Calculated properties

Q: What does EAM (force field) give for AgCu2Al3 (P2/m, no. 10) (remark: doubtful: it relaxed to a cell whose proportions differ from the given one's by over 8%)?
A: The unit cell volume is 91.87 Å³ and the number of atoms in the cell is 6.

Task: estimate the PBEsol result for Mg3WCu12 (P4/mmm, no. 123).
Answer: unit cell volume (16 atoms) 203.7 Å³ and volume per atom 12.73 Å³

Q: What does HISS give for ordered In0.2Ga0.8As0.4Sb0.6 (R3m, no. 160)?
A: The unit cell volume (hexagonal axes, 30 atoms) is 811.0 Å³.

Q: What does MACE-MPA-0 (machine-learned potential) give for Co2Ni2Cu (R-3m, no. 166)?
A: The unit cell volume (hexagonal axes) is 166.6 Å³ and the number of formula units Z is 3.

Task: estimate the r²SCAN result for rock-salt BaTe (Fm-3m).
Answer: unit cell volume 352.2 Å³ and number of atoms in the cell 8

Task: estimate the r²SCAN result for ScCu7O12 (Im-3, no. 204).
Answer: unit cell volume 371.7 Å³ and number of formula units Z 2

Task: estimate the PET-OMat-S (machine-learned potential) result for Ba4V2Se5S3 (P1).
Answer: unit cell volume 427.2 Å³ and number of formula units Z 1

Q: What does r2SCAN+rVV10 give for K5Na3Pt4As8 (Amm2, no. 38)?
A: The unit cell volume is 868.4 Å³, the number of formula units Z is 2 and the volume per atom is 21.71 Å³.

Task: estimate the r2SCAN+U result for Y3Cu3O8 (Cmc21).
Answer: unit cell volume (56 atoms) 754.9 Å³

Task: estimate the WC result for Cu2CdSiSe2Te2 (C2).
Answer: unit cell volume 394.2 Å³ and number of formula units Z 2

Q: What does rev-vdW-DF2 give for PtS2O6F2 (P-3, no. 147)?
A: The unit cell volume is 153.0 Å³ and the number of atoms in the cell is 11.

Q: What does PET-OMat-S+D3(BJ) (machine-learned potential) give for δ-zinc dichloride?
A: The unit cell volume (12 atoms) is 296.9 Å³.

Task: estimate the PBE result for WTaSi (Ima2, no. 46).
Answer: unit cell volume 185.3 Å³ and number of formula units Z 4

Task: estimate the HSEsol result for ordered In0.5Al0.5P0.5Sb0.5 (P2221, no. 17).
Answer: unit cell volume (8 atoms) 212.3 Å³

Q: What does r2SCAN+U give for LiNiVO4 (Imma)?
A: The unit cell volume (Z = 4) is 275.0 Å³.

Q: What does mBEEF give for Sr3Zr2PbO9 (P-3m1, no. 164)?
A: The unit cell volume (Z = 1) is 218.8 Å³ and the volume per atom is 14.58 Å³.

Q: What does PBEsol give for Y8CoAu2 (C2/m, no. 12)?
A: The unit cell volume is 554.1 Å³ and the number of formula units Z is 2.

Q: What does LDA give for Ti2HfS4Se2 (Cm, no. 8)?
A: The unit cell volume (18 atoms) is 351.8 Å³.

Task: estimate the SevenNet-l3i5 (machine-learned potential) result for SiSn (Fm-3m, no. 225).
Answer: unit cell volume 181.3 Å³ and number of formula units Z 4

Q: What does rMS-RPBEl give for Ti2Pt (I4/mmm, no. 139)?
A: The unit cell volume (6 atoms) is 95.52 Å³.

Q: What does AM05 give for GaAl4P2As3 (I-4m2, no. 119)?
A: The unit cell volume is 438.0 Å³ and the number of formula units Z is 2.

Task: estimate the PBE result for magnesium germanium nitride (R-3m, no. 166).
Answer: unit cell volume (hexagonal axes) 116.5 Å³ and number of atoms in the cell 12

Task: estimate the SevenNet-l3i5+D3(BJ) (machine-learned potential) result for BaYLiSSe2 (Cmcm, no. 63).
Answer: unit cell volume 595.3 Å³, number of atoms in the cell 24 and volume per atom 24.80 Å³

Q: What does PBEsol+D3(BJ) give for tin sesquiselenide (R-3m, no. 166)?
A: The unit cell volume (hexagonal axes) is 360.0 Å³, the number of atoms in the cell is 15 and the volume per atom is 24.00 Å³.